First-principles data

Q: What does PBE give for ordered Sc0.5Ga0.5N (P3m1, #156)?
A: The unit cell volume (4 atoms) is 52.91 Å³ and the volume per atom is 13.23 Å³.

Task: estimate the MACE-MPA-0 (machine-learned potential) result for L12 Ni3Cr.
Answer: unit cell volume 45.21 Å³, number of formula units Z 1 and volume per atom 11.30 Å³